Calculated properties

Crystal; Symmetry; Method; Remark; Result
skutterudite LaOs4Sb12; -; SCAN; -; unit cell volume (34 atoms) 807.2 Å³
RuRhCr2P4; Pm; HSE06; "not the ground state; doubtful: the cell isn't fully relaxed"; "unit cell volume (Z = 1) 108.0 Å³; volume per atom 13.50 Å³"
ordered Ga0.5Al0.5Bi; P-4m2, #115; r2SCAN; -; unit cell volume (4 atoms) 128.8 Å³
CuRu2W; Fm-3m, #225; r2SCAN; -; unit cell volume (Z = 4) 219.9 Å³
SSe2TeZn4; Pmm2, #25; MACE-MPA-0 (machine-learned potential); -; "unit cell volume 194.2 Å³; number of formula units Z 1"
CoWMo2Si8; Immm; r2SCAN; -; unit cell volume (24 atoms) 312.5 Å³
S3Sb2; P-3m1, #164; PBE; -; "unit cell volume 138.6 Å³; number of atoms in the cell 5"
C6Br4O6Ru2; C2/m; CHGNet 0.3.0+D3(BJ) (machine-learned potential); -; "unit cell volume (Z = 2) 693.9 Å³; volume per atom 19.27 Å³"
Pb3SSe2; P-3m1, #164; PBE; -; "unit cell volume 173.4 Å³; number of formula units Z 1"
D03 Fe3Ga; -; PBE+D3; -; "unit cell volume 185.1 Å³; number of atoms in the cell 16"
HfNi; R-3m, #166; mBEEF; -; "unit cell volume (hexagonal axes) 98.77 Å³; number of formula units Z 3"
InGa3N4; P3m1; PBEsol; -; "unit cell volume 98.72 Å³; number of atoms in the cell 8"